At the r²SCAN+rVV10 level, KPSe2S (Immm) shows an electron effective mass m_e* along the a direction of 0.46 m₀, an electron effective mass along the c axis of 0.59 m₀ and an electron effective mass along b of 3.1 m₀.
At the r²SCAN+rVV10 level, Br8PuRbSr2 (P2/m) shows a m_e* at 3° from [101] of 15 m₀.
According to r²SCAN+rVV10, VO2F (Pbcm) has an electron effective mass along the c axis of 3.3 m₀ and an electron effective mass along b of 9.3 m₀.
According to r²SCAN, CsSn (I41/acd) has a m_e* in the ab plane of 0.43 m₀ and an electron effective mass along the c axis of 0.38 m₀.
At the r²SCAN+rVV10 level, CsYZnBr6 (P312) shows a m_e* in the ab plane of 0.70 m₀ and an electron effective mass along the c axis of 1.5 m₀.
At the r²SCAN+rVV10 level, K2PmS4Sm (P2/m) shows an effective electron mass at 3° to the ab-plane normal of 0.74 m₀ and an effective mass of electrons in the plane perpendicular to that direction of 0.51 m₀.
At the r²SCAN level, O24P6Sn4Sr (R-3) shows a m_e* in the ab plane of 0.59 m₀ and an electron effective mass along the c axis of 0.52 m₀.
According to r²SCAN, O6PtRb2Y2 (C2/m) has a m_e* at 13° from the (100) plane normal of 4.2 m₀, an electron effective mass along b of 6.6 m₀ and a m_e* (13° from [001]) of 10 m₀.